Compound  Space group  Theory  Result
Sr₂Ge₂Sb  P4/mbm, tetragonal  r2SCAN+rVV10  states at Fermi level with spin-orbit coupling 0.24 per eV per atom
LaHf₂N₃  P-3m1, trigonal  r2SCAN meta-GGA  states at Fermi level with spin-orbit coupling 0.23 per eV per atom; cohesive energy with spin-orbit coupling 6.89 eV/atom
Ta₄VRu₃  P4/mmm, tetragonal  r2SCAN meta-GGA  states at Fermi level with spin-orbit coupling 0.50 per eV per atom; cohesive energy with spin-orbit coupling 7.03 eV/atom
Ca₂GaBiSb  Pmmn, orthorhombic  r2SCAN+rVV10  states at Fermi level with spin-orbit coupling 0.32 per eV per atom
YAg₂Sn  Pmmn, orthorhombic  r2SCAN meta-GGA  states at Fermi level with spin-orbit coupling 0.39 per eV per atom
TaPdCu  P-6m2, hexagonal  r2SCAN meta-GGA  states at Fermi level with spin-orbit coupling 0.69 per eV per atom
V2Ni6Pt  C2/m  r2SCAN meta-GGA  states at Fermi level with spin-orbit coupling 0.85 per eV per atom; cohesive energy with spin-orbit coupling 4.88 eV/atom
TiTaWIr  F-43m, cubic  r2SCAN meta-GGA  states at Fermi level with spin-orbit coupling 0.13 per eV per atom; cohesive energy with spin-orbit coupling 7.06 eV/atom
Sc2MnSn2  C2/m  r2SCAN meta-GGA  states at Fermi level with spin-orbit coupling 0.43 per eV per atom
NiPdSb₆  C2/m, monoclinic  r2SCAN+rVV10  states at Fermi level with spin-orbit coupling 0.59 per eV per atom
La4PdPt3  Pmm2  r2SCAN meta-GGA  states at Fermi level with spin-orbit coupling 0.71 per eV per atom
MgAg4Sn  C2/m  r2SCAN meta-GGA  states at Fermi level with spin-orbit coupling 0.25 per eV per atom